DFT results

La2MgGe2 (space group P4/mbm) by r2SCAN → shear elastic modulus 44.6 GPa, Young's modulus 108 GPa, Poisson's ratio 0.22, calculated density 5.68 g/cc, inverse volume compressibility 63.1 GPa, A_U 0.89
TiTa2Mo6 (space group P-31m) by r2SCAN → shear elastic modulus 91.1 GPa, Young's modulus 242 GPa, Poisson's ratio 0.33, calculated density 11.3 g/cc, inverse volume compressibility 236 GPa, A_U 0.28
Y9RhTe8 (space group R-3) by r²SCAN+rVV10 → shear elastic modulus 34 GPa, Young's modulus 84 GPa
PtGeTe (space group Pca21) by r2SCAN → shear elastic modulus 72.0 GPa, Young's modulus 180 GPa, Poisson's ratio 0.25, calculated density 10.5 g/cc, inverse volume compressibility 119 GPa, A_U 0.25
Sc3Cu4Ge4 (space group Immm) by r2SCAN → shear elastic modulus 72.2 GPa, Young's modulus 180 GPa, Poisson's ratio 0.25, calculated density 6.52 g/cc, inverse volume compressibility 118 GPa, A_U 0.10
BaGa2Se4 (space group I422) by r²SCAN+rVV10 → shear elastic modulus 19.7 GPa, Young's modulus 49.4 GPa, Poisson's ratio 0.25, calculated density 4.93 g/cc, inverse volume compressibility 32.4 GPa, A_U 0.33; vs experiment: BaGa2Se4 (SrAl2Se4 type, Cccm): density = 4.78 g/cm³ (directly measured density)
Y2GaSn (space group Amm2) by r2SCAN → shear elastic modulus 48.8 GPa, Young's modulus 119 GPa, Poisson's ratio 0.22, calculated density 5.91 g/cc, inverse volume compressibility 72.2 GPa, A_U 0.44
B2 RbCl by r²SCAN+rVV10 → shear elastic modulus 14.3 GPa, Young's modulus 35.6 GPa, Poisson's ratio 0.25, calculated density 3.42 g/cc, inverse volume compressibility 23.4 GPa, A_U 0.26; vs experiment: bulk modulus = 18.2 GPa (CsCl structure, high-pressure phase, equation-of-state fit extrapolated to zero pressure, high-pressure X-ray diffraction); RbCl (Fm-3m): shear modulus = 7.8 GPa; RbCl (NaCl structure, Fm-3m): Young's modulus = 19.73 GPa (polycrystal, 298 K, Voigt-Reuss-Hill average of single-crystal constants, from single-crystal elastic constants); RbCl (cubic, Fm-3m): Poisson's ratio = 0.29 (polycrystal, 293 K); RbCl (rock-salt, Fm-3m): density = 2.803 g/cm³
BaO2 (space group Pnma) by r2SCAN → shear elastic modulus 36.7 GPa, Young's modulus 93.0 GPa, Poisson's ratio 0.27, calculated density 5.62 g/cc, inverse volume compressibility 65.9 GPa, A_U 0.32; vs experiment: BaO2 (I4/mmm): bulk modulus = 105 GPa; BaO2 (tetragonal, I4/mmm): density = 5.43 g/cm³
Sc9In3O2 (space group P-3m1) by r2SCAN → shear elastic modulus 55.6 GPa, Young's modulus 138 GPa, Poisson's ratio 0.24, calculated density 4.84 g/cc, inverse volume compressibility 88.4 GPa, A_U 0.35
Sc2Pt2Zn3 (space group C2/m) by r2SCAN → shear elastic modulus 41.9 GPa, Young's modulus 113 GPa, Poisson's ratio 0.34, calculated density 9.51 g/cc, inverse volume compressibility 117 GPa, A_U 0.64
NaAcS2 (space group R-3m) by r²SCAN+rVV10 → shear elastic modulus 24 GPa, Young's modulus 59 GPa
La2InSbO7 (space group Imma) by r2SCAN → shear elastic modulus 78.7 GPa, Young's modulus 203 GPa, Poisson's ratio 0.29, calculated density 6.68 g/cc, inverse volume compressibility 164 GPa, A_U 0.04
YBiHf2O8 (space group P1) by r2SCAN → shear elastic modulus 75 GPa, Young's modulus 192 GPa
CaMg3Cu (space group Cmmm) by r2SCAN → shear elastic modulus 22.6 GPa, Young's modulus 57.2 GPa, Poisson's ratio 0.26, calculated density 2.55 g/cc, inverse volume compressibility 40.1 GPa, A_U 1.9
C12H12AgN3O5 (space group P-1) by r²SCAN+rVV10 → shear elastic modulus 7.0 GPa, Young's modulus 18.6 GPa, Poisson's ratio 0.33, calculated density 2.11 g/cc, inverse volume compressibility 16.8 GPa, A_U 4.6